DFT-r2SCAN predicts that high-pressure clinoenstatite (MgSiO3) (space group C2/c) has a hole Fröhlich polaron binding energy of 466 meV and an electron Fröhlich polaron binding energy of 159 meV. DFT-r2SCAN gives beta-silver gallium oxide (remark: By 300 K the gap moves by over half of itself, which is too much for a theory of second order) a hole Fröhlich polaron binding energy of 262 meV and an electron Fröhlich polaron binding energy of 47 meV.